First-principles data

DFT-PBEsol predicts that trigonal Zr2N (space group P-3m1) has a volume of the conventional unit cell of 47.87 Å³ and a number of formula units Z of 1.
PET-OMat-S (machine-learned potential) gives Fe2Rh5Pt (space group I4/mmm) a unit cell volume (16 atoms) of 214.3 Å³.